{"formula": "tetragonal WRu2Zn", "sg": "P4/mmm", "xc": "r2SCAN", "resistivity–mean free path product in the basal plane [10⁻¹⁶ Ω m²]": 9.478, "c-axis resistivity–mean free path product [10⁻¹⁶ Ω m²]": 57.50}
{"formula": "trigonal SrMgCr2O8", "sg": "P-3m1", "xc": "r2SCAN", "Pugh's ductility index (B/G)": 2.63, "P-wave velocity V_P [km/s]": 5.64, "transverse elastic wave velocity v_t [km/s]": 2.83, "average elastic wave velocity v_m [km/s]": 3.18, "Debye temp. [K]": 388, "minimum lattice thermal conductivity [W/mK]": 1.1}
{"formula": "tetragonal Ba2Zn2GeSi", "sg": "P4mm", "xc": "r2SCAN", "shear modulus μ [GPa]": 24.6, "Young's modulus [GPa]": 59.5, "Poisson ratio": 0.21, "mass per unit volume [g/cm^3]": 5.37, "bulk modulus (K) [GPa]": 33.1, "A_U": 0.77}
{"formula": "tetragonal LiAgO", "sg": "I4/mmm", "xc": "r2SCAN", "shear modulus μ [GPa]": 25.5, "Young's modulus [GPa]": 68.5, "Poisson ratio": 0.34, "mass per unit volume [g/cm^3]": 5.49, "bulk modulus (K) [GPa]": 71.6, "A_U": 2.0}
{"formula": "orthorhombic Sn2SSe3", "sg": "Pmm2", "xc": "PET-OMat-S (machine-learned potential)", "remark": "doubtful: it includes the strain energy of another functional's geometry", "formation energy from the elements [eV per atom]": -0.15}
{"formula": "rhombohedral Ag12In6Sn", "sg": "R-3", "case": "neutral indium antisite on the silver site (In(Ag)) (10-fold site), 38-atom supercell, elemental reference states", "xc": "SOGGA", "remark": "doubtful: it includes the strain energy of another functional's geometry", "defect formation enthalpy ΔH_f [eV]": -0.26}
{"formula": "orthorhombic MgPdPtAu", "sg": "Pmmm", "xc": "r2SCAN", "Pd 4d PDOS per atom integrated over occupied states": 9.5, "occupied Pd 4d band centre relative to E_F [eV]": -2.46, "Pt 5d PDOS per atom integrated over occupied states": 9.3, "occupied Pt 5d band centre relative to E_F [eV]": -2.60, "Au 5d PDOS per atom integrated over occupied states": 9.7, "occupied Au 5d band centre relative to E_F [eV]": -4.45}
{"formula": "tetragonal SnF4", "sg": "I4/mmm", "case": "gallium atom occupying a tin lattice site (Ga(Sn))", "xc": "HSE06", "remark": "further charges may be stable", "(0/-) CTL above the VBM [eV]": 1.32, "(0/-) CTL below the CBM [eV]": 4.35}
{"formula": "orthorhombic Zr2Zn3Ga3", "sg": "Pmmm", "case": "germanium atom occupying a gallium lattice site (Ge(Ga)) (next to 2 Ga, 6 Zn and 4 Zr), substituted fraction x = 1/12", "xc": "PET-MAD-S 1.6 (machine-learned potential)", "energy of substitution [eV]": 0.10}
{"formula": "MgZn7Ga16Ge8N32", "sg": "I-42m", "xc": "r2SCANh", "cell volume per atom [Å³ per atom]": 11.3}
{"formula": "Ag2Mo2O7", "sg": "P-1", "case": "(001) surface, ending in Ag over O", "xc": "r2SCAN", "surface energy σ [J m-2]": 0.39}
{"formula": "hexagonal CrAs2", "sg": "P63/mmc", "xc": "PBEsol", "c44 [GPa]": 61.91, "polycrystalline Poisson's ratio ν (Hill average)": 0.311, "polycrystalline longitudinal sound velocity [km/s]": 5.104, "transverse elastic wave velocity in the polycrystal [km/s]": 2.674, "Debye temperature Θ_D from the average sound velocity [K]": 348.4}